Task: estimate the r²SCAN+rVV10 and r²SCAN result for Ba2ZnP2 in Ibam.
Answer: electron Fröhlich coupling constant 1.06, polaronic binding energy of a conduction electron 32 meV and effective mass of the electron polaron 0.56 m_e

Q: What does r²SCAN+rVV10 and r²SCAN give for CdAlSbTe in R3m?
A: The electron Fröhlich coupling constant is 0.172, the polaronic binding energy of a conduction electron is 4.3 meV, the effective mass of the electron polaron is 0.10 m_e, the Fröhlich α (holes) is 0.346, the binding energy of the hole polaron is 8.7 meV and the m_pol (holes) is 0.40 m_e.

Task: estimate the r²SCAN+rVV10 and r²SCAN result for CsTbS2 in P63/mmc.
Answer: electron Fröhlich coupling constant 1.84, polaronic binding energy of a conduction electron 63 meV and effective mass of the electron polaron 0.72 m_e

Q: What does r2SCAN give for YWN3 in Ama2?
A: The electron Fröhlich coupling constant is 1.61, the polaronic binding energy of a conduction electron is 102 meV, the effective mass of the electron polaron is 1.2 m_e, the Fröhlich α (holes) is 1.88 and the binding energy of the hole polaron is 118 meV.

Q: What does r2SCAN give for Al2MoO6 in P42/mnm?
A: The electron Fröhlich coupling constant is 2.11, the polaronic binding energy of a conduction electron is 196 meV, the effective mass of the electron polaron is 1.7 m_e, the Fröhlich α (holes) is 2.48, the binding energy of the hole polaron is 233 meV and the m_pol (holes) is 2.8 m_e.

Q: What does r2SCAN give for hexagonal La(OH)3 in P63/m?
A: The electron Fröhlich coupling constant is 3.32, the polaronic binding energy of a conduction electron is 192 meV, the effective mass of the electron polaron is 1.3 m_e, the Fröhlich α (holes) is 4.77, the binding energy of the hole polaron is 279 meV and the mean polar LO phonon energy is 55 meV.

Q: What does r2SCAN give for GaAlN2 in P3m1?
A: The electron Fröhlich coupling constant is 0.574, the polaronic binding energy of a conduction electron is 58 meV, the effective mass of the electron polaron is 0.28 m_e, the Fröhlich α (holes) is 1.38, the binding energy of the hole polaron is 142 meV and the m_pol (holes) is 2.1 m_e.

Task: estimate the r2SCAN result for MgSiF6 in R-3.
Answer: electron Fröhlich coupling constant 3.06, polaronic binding energy of a conduction electron 246 meV, effective mass of the electron polaron 1.1 m_e and mean polar LO phonon energy 77 meV

Task: estimate the r2SCAN result for Hf2N2S in Immm.
Answer: electron Fröhlich coupling constant 1.16, polaronic binding energy of a conduction electron 77 meV, effective mass of the electron polaron 0.68 m_e, Fröhlich α (holes) 1.19, binding energy of the hole polaron 78 meV and m_pol (holes) 0.73 m_e

Task: estimate the r²SCAN+rVV10 and r²SCAN result for K2NaGaP2 in Ibam.
Answer: electron Fröhlich coupling constant 1.44, polaronic binding energy of a conduction electron 45 meV, effective mass of the electron polaron 0.88 m_e and mean polar LO phonon energy 31 meV

Task: estimate the r2SCAN result for BiCuSF2 in Cmcm.
Answer: electron Fröhlich coupling constant 2.46, polaronic binding energy of a conduction electron 72 meV, effective mass of the electron polaron 0.74 m_e, Fröhlich α (holes) 3.45, binding energy of the hole polaron 98 meV and m_pol (holes) 2.2 m_e

Q: What does r²SCAN+rVV10 and r²SCAN give for C6H16Cl2N2O3 in P21?
A: The electron Fröhlich coupling constant is 3.80, the polaronic binding energy of a conduction electron is 150 meV, the effective mass of the electron polaron is 2.6 m_e, the Fröhlich α (holes) is 9.71 and the mean polar LO phonon energy is 37 meV.

Q: What does r²SCAN+rVV10 and r²SCAN give for C16H10CdCl2N10S2 in P-1?
A: The electron Fröhlich coupling constant is 5.74 and the mean polar LO phonon energy is 23 meV.

Task: estimate the r²SCAN+rVV10 and r²SCAN result for WSe2 in P63mc.
Answer: electron Fröhlich coupling constant 0.014, polaronic binding energy of a conduction electron 0.42 meV, effective mass of the electron polaron 0.55 m_e, Fröhlich α (holes) 0.017, binding energy of the hole polaron 0.52 meV and m_pol (holes) 0.84 m_e

Task: estimate the r2SCAN result for Bi6ZrO8(PO4)2 in C2.
Answer: electron Fröhlich coupling constant 2.63, polaronic binding energy of a conduction electron 128 meV, effective mass of the electron polaron 1.0 m_e, Fröhlich α (holes) 5.38, binding energy of the hole polaron 271 meV and mean polar LO phonon energy 47 meV

Task: estimate the r2SCAN result for SrZrO3 in P4mm.
Answer: electron Fröhlich coupling constant 2.98, polaronic binding energy of a conduction electron 192 meV, effective mass of the electron polaron 1.3 m_e, Fröhlich α (holes) 4.95, binding energy of the hole polaron 328 meV and mean polar LO phonon energy 62 meV